Simulation summary

InGaO3 (space group P6_3/mmc), temperature: 300, grain: 20 by Boltzmann equation in PET-MAD, on a structure that the potential relaxed and DFT didn't → mean LTC in 20 nm grains at 300 K from Boltzmann transport calculations using a machine-learned force field 6.87 W/(m K)